Calculated properties

According to r2SCAN+rVV10, rhombohedral Bi2TeSe2 (space group R3m) has a rms displacement at 298 K (Bi, c) of 0.128 Å, a rms displacement at 298 K (Bi, perpendicular to c) of 0.110 Å, a rms displacement at 298 K (Te, c) of 0.114 Å, a rms displacement at 298 K (Te, perpendicular to c) of 0.110 Å, a rms displacement at 298 K (Se, c) of 0.113 Å and a rms displacement at 298 K (Se, perpendicular to c) of 0.111 Å.
According to r2SCAN, montebrasite (LiAl(PO4)(OH)) has a rms displacement at 298 K (Li, a) of 0.107 Å, a rms displacement at 298 K (Li, b) of 0.097 Å, a rms displacement at 298 K (Li, c) of 0.140 Å, a rms displacement at 298 K (Al, a) of 0.063 Å, a rms displacement at 298 K (Al, b) of 0.061 Å and a rms displacement at 298 K (Al, c) of 0.060 Å.
At the r2SCAN level, trigonal ZnPtTeO6 (space group P-31c) shows a rms displacement at 298 K (Zn, c) of 0.087 Å, a rms displacement at 298 K (Zn, perpendicular to c) of 0.083 Å, a rms displacement at 298 K (Pt, c) of 0.062 Å, a rms displacement at 298 K (Pt, perpendicular to c) of 0.050 Å, a rms displacement at 298 K (Te, c) of 0.064 Å and a rms displacement at 298 K (Te, perpendicular to c) of 0.052 Å.
At the r2SCAN+rVV10 level, monoclinic YPaSe4 (space group C2/m) shows a rms displacement at 298 K (Y, a) of 0.143 Å, a rms displacement at 298 K (Y, b) of 0.091 Å, a rms displacement at 298 K (Y, c) of 0.090 Å, a rms displacement at 298 K (Pa, a) of 0.119 Å, a rms displacement at 298 K (Pa, b) of 0.076 Å and a rms displacement at 298 K (Pa, c) of 0.086 Å.
According to r2SCAN, trigonal Sr3P6O6N8 (space group P-3) has a rms displacement at 298 K (Sr, c) of 0.094 Å, a rms displacement at 298 K (Sr, perpendicular to c) of 0.101 Å, a rms displacement at 298 K (P, c) of 0.066 Å, a rms displacement at 298 K (P, perpendicular to c) of 0.061 Å, a rms displacement at 298 K (O, c) of 0.075 Å and a rms displacement at 298 K (O, perpendicular to c) of 0.091 Å.
At the r2SCAN level, orthorhombic HfFe2Si2 (space group Pbcm) shows a rms displacement at 298 K (Si, a) of 0.065 Å, a rms displacement at 298 K (Si, b) of 0.064 Å and a rms displacement at 298 K (Si, c) of 0.070 Å.
According to r2SCAN+U, tetragonal MgInVO4 (space group P4_122) has a rms displacement at 298 K (Mg, c) of 0.075 Å, a rms displacement at 298 K (Mg, perpendicular to c) of 0.071 Å, a rms displacement at 298 K (In, c) of 0.068 Å, a rms displacement at 298 K (In, perpendicular to c) of 0.066 Å, a rms displacement at 298 K (V, c) of 0.061 Å and a rms displacement at 298 K (V, perpendicular to c) of 0.062 Å.
According to r2SCAN, hexagonal BaCu(CO3)F2 (space group P6_3/m) has a rms displacement at 298 K (O, c) of 0.119 Å, a rms displacement at 298 K (O, perpendicular to c) of 0.087 Å, a rms displacement at 298 K (F, c) of 0.093 Å and a rms displacement at 298 K (F, perpendicular to c) of 0.131 Å.
According to r2SCAN, monoclinic Nd3Si2S8I (space group C2/c) has a rms displacement at 298 K (S, a) of 0.100 Å, a rms displacement at 298 K (S, b) of 0.100 Å, a rms displacement at 298 K (S, c) of 0.101 Å, a rms displacement at 298 K (I, a) of 0.109 Å, a rms displacement at 298 K (I, b) of 0.101 Å and a rms displacement at 298 K (I, c) of 0.187 Å.
At the r2SCAN level, MgZrPd2Sb2 (space group I-42d) shows a rms displacement at 298 K (Mg, c) of 0.098 Å, a rms displacement at 298 K (Mg, perpendicular to c) of 0.100 Å, a rms displacement at 298 K (Zr, c) of 0.071 Å, a rms displacement at 298 K (Zr, perpendicular to c) of 0.070 Å, a rms displacement at 298 K (Pd, c) of 0.080 Å and a rms displacement at 298 K (Pd, perpendicular to c) of 0.079 Å.
According to r2SCAN, monoclinic Cs3(HSeO4)(SeO4) (space group P2_1/m) has a rms displacement at 298 K (Se, a) of 0.130 Å, a rms displacement at 298 K (Se, b) of 0.130 Å, a rms displacement at 298 K (Se, c) of 0.129 Å, a rms displacement at 298 K (O, a) of 0.168 Å, a rms displacement at 298 K (O, b) of 0.172 Å and a rms displacement at 298 K (O, c) of 0.169 Å.
According to r2SCAN, orthorhombic Mg2GeO4 (space group Imma) has a rms displacement at 298 K (O, a) of 0.069 Å, a rms displacement at 298 K (O, b) of 0.066 Å and a rms displacement at 298 K (O, c) of 0.065 Å.
According to r2SCAN, orthorhombic Zn2NI (space group Pnma) has a rms displacement at 298 K (Zn, a) of 0.133 Å, a rms displacement at 298 K (Zn, b) of 0.163 Å, a rms displacement at 298 K (Zn, c) of 0.150 Å, a rms displacement at 298 K (N, a) of 0.090 Å, a rms displacement at 298 K (N, b) of 0.099 Å and a rms displacement at 298 K (N, c) of 0.098 Å.
According to r2SCAN, trigonal ordered Cd0.5Zn0.5Se0.5S0.5 (space group P3m1) has a rms displacement at 298 K (S, c) of 0.104 Å and a rms displacement at 298 K (S, perpendicular to c) of 0.115 Å.
According to r2SCAN, monoclinic La2O2(SeO4) (space group C2/c) has a rms displacement at 298 K (O, a) of 0.106 Å, a rms displacement at 298 K (O, b) of 0.104 Å and a rms displacement at 298 K (O, c) of 0.096 Å.
According to r2SCAN+rVV10, CaSc2Se4 (space group P2/m) has a rms displacement at 298 K (Se, a) of 0.088 Å, a rms displacement at 298 K (Se, b) of 0.087 Å and a rms displacement at 298 K (Se, c) of 0.091 Å.
According to r2SCAN, orthorhombic KAgNpS3 (space group Cmcm) has a rms displacement at 298 K (K, a) of 0.151 Å, a rms displacement at 298 K (K, b) of 0.143 Å, a rms displacement at 298 K (K, c) of 0.229 Å, a rms displacement at 298 K (Ag, a) of 0.114 Å, a rms displacement at 298 K (Ag, b) of 0.158 Å and a rms displacement at 298 K (Ag, c) of 0.098 Å.
At the r2SCAN level, In2SnO5 (space group Pnma) shows a rms displacement at 298 K (O, a) of 0.099 Å, a rms displacement at 298 K (O, b) of 0.086 Å and a rms displacement at 298 K (O, c) of 0.094 Å.
At the r2SCAN level, orthorhombic LaAuOSe (space group Cmme) shows a rms displacement at 298 K (La, a) of 0.076 Å, a rms displacement at 298 K (La, b) of 0.076 Å, a rms displacement at 298 K (La, c) of 0.086 Å, a rms displacement at 298 K (Au, a) of 0.115 Å, a rms displacement at 298 K (Au, b) of 0.119 Å and a rms displacement at 298 K (Au, c) of 0.114 Å.
At the r2SCAN level, monoclinic La2P4O13 (space group C2/c) shows a rms displacement at 298 K (O, a) of 0.110 Å, a rms displacement at 298 K (O, b) of 0.109 Å and a rms displacement at 298 K (O, c) of 0.108 Å.
According to r2SCAN+U, rhombohedral Sr2MnPdO6 (space group R-3) has a rms displacement at 298 K (O, c) of 0.106 Å and a rms displacement at 298 K (O, perpendicular to c) of 0.088 Å.
According to r2SCAN, orthorhombic NaHoGeO4 (space group Pnma) has a rms displacement at 298 K (Na, a) of 0.119 Å, a rms displacement at 298 K (Na, b) of 0.107 Å, a rms displacement at 298 K (Na, c) of 0.100 Å, a rms displacement at 298 K (Ho, a) of 0.066 Å, a rms displacement at 298 K (Ho, b) of 0.069 Å and a rms displacement at 298 K (Ho, c) of 0.070 Å.
According to r2SCAN, monoclinic YSiF7 (space group P2_1) has a rms displacement at 298 K (Y, a) of 0.068 Å, a rms displacement at 298 K (Y, b) of 0.074 Å, a rms displacement at 298 K (Y, c) of 0.066 Å, a rms displacement at 298 K (Si, a) of 0.069 Å, a rms displacement at 298 K (Si, b) of 0.072 Å and a rms displacement at 298 K (Si, c) of 0.065 Å.
At the r2SCAN level, rhombohedral ScInF6 (space group R-3) shows a rms displacement at 298 K (Sc, c) of 0.085 Å, a rms displacement at 298 K (Sc, perpendicular to c) of 0.089 Å, a rms displacement at 298 K (In, c) of 0.084 Å, a rms displacement at 298 K (In, perpendicular to c) of 0.088 Å, a rms displacement at 298 K (F, c) of 0.136 Å and a rms displacement at 298 K (F, perpendicular to c) of 0.130 Å.
At the r2SCAN level, rhombohedral BiScO3 (space group R-3) shows a rms displacement at 298 K (Bi, c) of 0.085 Å, a rms displacement at 298 K (Bi, perpendicular to c) of 0.099 Å, a rms displacement at 298 K (Sc, c) of 0.082 Å, a rms displacement at 298 K (Sc, perpendicular to c) of 0.071 Å, a rms displacement at 298 K (O, c) of 0.099 Å and a rms displacement at 298 K (O, perpendicular to c) of 0.093 Å.
At the r2SCAN+U level, NiTeO4 (space group Imma) shows a rms displacement at 298 K (O, a) of 0.084 Å, a rms displacement at 298 K (O, b) of 0.076 Å and a rms displacement at 298 K (O, c) of 0.082 Å.
At the r2SCAN level, rhombohedral Ca3Sc2(SeO3)6 (space group R-3c) shows a rms displacement at 298 K (O, c) of 0.127 Å and a rms displacement at 298 K (O, perpendicular to c) of 0.101 Å.
According to r2SCAN+rVV10, tetragonal Ba2Sb (space group I4/mmm) has a rms displacement at 298 K (Ba, c) of 0.134 Å, a rms displacement at 298 K (Ba, perpendicular to c) of 0.144 Å, a rms displacement at 298 K (Sb, c) of 0.105 Å and a rms displacement at 298 K (Sb, perpendicular to c) of 0.123 Å.
According to r2SCAN, orthorhombic Ca2Ga2O5 (space group Ima2) has a rms displacement at 298 K (O, a) of 0.082 Å, a rms displacement at 298 K (O, b) of 0.080 Å and a rms displacement at 298 K (O, c) of 0.090 Å.
At the r2SCAN+U level, monoclinic CoFeGe2O6 (space group C2/c) shows a rms displacement at 298 K (Ge, a) of 0.065 Å, a rms displacement at 298 K (Ge, b) of 0.069 Å, a rms displacement at 298 K (Ge, c) of 0.064 Å, a rms displacement at 298 K (O, a) of 0.083 Å, a rms displacement at 298 K (O, b) of 0.083 Å and a rms displacement at 298 K (O, c) of 0.079 Å.
According to r2SCAN, NaAlSi2O6 jadeite has a rms displacement at 298 K (Na, a) of 0.124 Å, a rms displacement at 298 K (Na, b) of 0.085 Å, a rms displacement at 298 K (Na, c) of 0.103 Å, a rms displacement at 298 K (Al, a) of 0.062 Å, a rms displacement at 298 K (Al, b) of 0.061 Å and a rms displacement at 298 K (Al, c) of 0.062 Å.